Computed values

We ran MACE-MPA-0 (machine-learned potential) on orthorhombic Rb2La2Sb2O (Imm2) and found that its unit cell volume is 452.7 Å³ and its number of atoms in the cell is 14.
We ran r2SCAN meta-GGA on Fe2B3 (P21/m) and found that its unit cell volume is 155.0 Å³ and its number of atoms in the cell is 20.
We ran r²SCAN+rVV10 on tetragonal NaRhBi (I4/mmm) and found that its conventional cell volume is 267.8 Å³ and its number of formula units Z is 4.
We ran DFT-LDA on chalcopyrite AgGaS2 (I-42d) and found that its conventional cell volume (16 atoms) is 328.5 Å³.
When monoclinic As2SeTe2 (C2/m) is calculated with PBE+D4, the unit cell volume is 520.9 Å³ and the number of formula units Z is 4.
We ran PBE+D3(BJ) on orthorhombic CoSnH3 (Cmcm) and found that its unit-cell volume is 199.8 Å³ and its number of atoms in the cell is 20.
When monoclinic Pd4S (C2/m) is calculated with r2SCAN meta-GGA, the volume of the conventional unit cell is 158.9 Å³ and the number of atoms in the cell is 10.
When cubic PtPS (P213) is calculated with r2SCAN meta-GGA, the unit-cell volume (Z = 4) is 200.1 Å³.
When tetragonal HfF4 (I4/mmm) is calculated with r2SCAN meta-GGA, the volume of the unit cell is 130.8 Å³ and the number of formula units Z is 2.
When triclinic PbBiAsS5 (P-1) is calculated with HSE06 hybrid DFT, the cell volume V is 426.2 Å³, the number of atoms in the cell is 16 and the volume per atom is 26.64 Å³.
When hexagonal ScNb3 (P63/mmc) is calculated with DFT (PBEsol), the unit-cell volume is 152.0 Å³, the number of formula units Z is 2 and the volume per atom is 19.00 Å³.
We ran r2SCAN meta-GGA on trigonal CaMgCu2Al2 (P-3m1) and found that its volume of the unit cell (Z = 1) is 112.6 Å³ and its volume per atom is 18.76 Å³.
We ran r2SCAN meta-GGA on tetragonal Nb4MoSiP2 (I4/mcm) and found that its unit cell volume is 483.5 Å³ and its number of atoms in the cell is 32.
When monoclinic ordered Mg0.25Cd0.75Te0.25S0.75 (Cm) is calculated with PET-MAD-S 1.6 (machine-learned potential), the volume of the unit cell (16 atoms) is 430.2 Å³.
We ran DFT (PBEsol) on Ga3PAsSb (Cm) and found that its volume of the unit cell (Z = 2) is 282.3 Å³.
When triclinic LiClO4·H2O (P1) is calculated with r²SCAN+rVV10, the cell volume V is 111.4 Å³, the number of atoms in the cell is 9 and the volume per atom is 12.38 Å³.
We ran HSE03+SOC on monoclinic MoB3 (C2/m) and found that its volume of the conventional unit cell is 134.5 Å³, its number of formula units Z is 4 and its volume per atom is 8.404 Å³.
When TiTaV2Ge2 (P4mm) is calculated with MS-B86bl, the unit cell volume is 90.25 Å³ and the number of formula units Z is 1.
We ran r²SCAN+rVV10 on rhombohedral Mg(OH)2 (R-3m) and found that its volume of the unit cell (hexagonal axes, Z = 3) is 123.0 Å³.
When hexagonal CaAgAs (P63mc) is calculated with DFT (PBEsol), the unit cell volume is 127.6 Å³, the number of formula units Z is 2 and the volume per atom is 21.27 Å³.
When BiNbO5 (Cc) is calculated with r2SCAN meta-GGA, the conventional cell volume is 358.4 Å³ and the number of atoms in the cell is 28.
We ran r²SCAN+U+rVV10 on monoclinic CsWCl6 (C2/c) and found that its conventional cell volume (32 atoms) is 890.9 Å³.
When Na5CuO2(CO3) (Pmm2) is calculated with r2SCAN meta-GGA, the cell volume is 177.2 Å³ and the number of atoms in the cell is 12.
We ran r2SCAN meta-GGA on tetragonal MnFe6PtN2 (I4/mmm) and found that its cell volume V is 226.8 Å³ and its number of formula units Z is 2.